First-principles data

Formula  Space group  Case  Functional  Remark  Result
C₁₀H₁₂N₂O₂  P1̄  -  r²SCAN+rVV10  -  electron density of states mass 8.8 m_e; effective density of conduction states at 300 K 6.5e+20 per cm³; distance to the next conduction band 0.04 eV; hole mass 3.7 m_e; hole density of states mass 5.4 m_e; effective density of valence states at 300 K 3.1e+20 per cm³
Lu₃BiO₃  C2/m  free holes  r²SCAN with spin–orbit coupling  The undoped crystal's own electrons and holes change the coefficient by 10 μV/K or more up to 10¹⁸ per cm³ at 300 K, up to 10¹⁹ at 600 K and up to 10²⁰ at 900 K, and the second set's often at heavier doping and lower temperature too. Those values hang on the gap, and on giving electrons and holes the same relaxation time. r2SCAN usually makes a gap too narrow. HSE06 gives these bands a gap of 0.48 eV  highest power factor over relaxation time (300 K) 20 ×10¹⁰ W/(m K² s); highest power factor over relaxation time (600 K) 43 ×10¹⁰ W/(m K² s); highest power factor over relaxation time (900 K) 64 ×10¹⁰ W/(m K² s)
Ba₃CaU₂S₉  P3̄m1  -  r²SCAN+rVV10  -  net moment 0.00 μB/atom
PdSb on an InAs (100) substrate  -  -  r²SCAN with HSE06 band edges  this method failed its lab check  electron barrier -0.39 eV; hole barrier 0.64 eV